Computed values

Task: estimate the PBEsol result for Rb2Zn3Ga3As6 in R32.
Answer: ρ_calc 4.98 g cm⁻³ and N(E_F) 0.26 per eV per atom

Task: estimate the optB86b-vdW result for rhombohedral BiI3.
Answer: ρ_calc 5.74 g cm⁻³ and energy above the convex hull of competing phases -138 meV per atom
In the lab, it shows a density of 5.778 g/cm³ (293 K).

Task: estimate the r2SCAN result for Ga3Ni2 in P-3m1.
Answer: ρ_calc 7.98 g cm⁻³, energy above the convex hull of competing phases -41 meV per atom, energy of cohesion 3.99 eV atom⁻¹ and N(E_F) 0.26 per eV per atom

Q: What does r²SCAN+U give for CrAlNiO4 in P2/c?
A: The ρ_calc is 4.92 g cm⁻³ and the energy above the convex hull of competing phases is 0 meV per atom.

Task: estimate the PBEsol result for Zr2Nb5 in I4/mmm.
Answer: ρ_calc 8.17 g cm⁻³ and N(E_F) 1.53 per eV per atom

Q: What does r2SCAN give for Fe2Na3O6 in P1?
A: The ρ_calc is 3.72 g cm⁻³, the energy above the convex hull of competing phases is 53 meV per atom and the energy of cohesion is 4.25 eV atom⁻¹.

Task: estimate the r2SCAN result for V5O12P2 in P-1.
Answer: ρ_calc 4.20 g cm⁻³, energy above the convex hull of competing phases 46 meV per atom and energy of cohesion 5.91 eV atom⁻¹

Task: estimate the PBEsol result for AlInPt in R-3m.
Answer: ρ_calc 9.65 g cm⁻³ and N(E_F) 0.38 per eV per atom

Q: What does r2SCAN give for L12 GaFe3?
A: The ρ_calc is 8.16 g cm⁻³, the energy of cohesion is 4.33 eV atom⁻¹ and the N(E_F) is 0.39 per eV per atom.

Task: estimate the r²SCAN+rVV10 result for ScTl2LiCl6 in Fm-3m.
Answer: ρ_calc 4.58 g cm⁻³, energy above the convex hull of competing phases -9 meV per atom and energy of cohesion 3.80 eV atom⁻¹
Experimentally, ScTl2LiCl6 (phase not stated) has a density of 4.43 g/cm³ (single crystal, undoped).

Q: What does r2SCAN give for TlFeO3 in P63/mmc?
A: The ρ_calc is 8.19 g cm⁻³, the energy above the convex hull of competing phases is 28 meV per atom and the energy of cohesion is 4.26 eV atom⁻¹.

Task: estimate the r2SCAN result for BiAcRa2O6 in P2_1.
Answer: ρ_calc 8.79 g cm⁻³, energy above the convex hull of competing phases 85 meV per atom and energy of cohesion 5.00 eV atom⁻¹